At the DFT (r2SCAN) level, Hf3Ti2SnB8 (space group P-6m2) shows a unit-cell volume (Z = 1) of 153.2 Å³.
According to r2SCAN+rVV10, TiTaCo2SiP (space group P-4m2) has a cell volume of 83.04 Å³, a number of atoms in the cell of 6 and a volume per atom of 13.84 Å³.
At the DFT (r2SCAN) level, orthorhombic Ti2SnSb3 (space group No. 63) shows a unit cell volume (24 atoms) of 521.0 Å³ and a volume per atom of 21.71 Å³.
At the vdW-DF3-opt2 level, CoSn-type RhPb shows a unit-cell volume of 126.5 Å³ and a number of formula units Z of 3.
According to vdW-DF2, demicheleite-(Cl) (BiSCl) (space group No. 62) has a unit-cell volume (12 atoms) of 350.6 Å³.
At the DFT (r2SCAN) level, monoclinic Ta2NiAs (space group No. 11) shows a unit cell volume of 121.0 Å³ and a number of formula units Z of 2.
According to DFT (r2SCAN), Zr3Al3N (space group Fd-3m) has a volume of the unit cell of 1844 Å³ and a number of formula units Z of 16.
According to r2SCAN+rVV10, hexagonal Er(OH)Se (space group No. 186) has a conventional cell volume of 123.1 Å³ and a number of formula units Z of 2.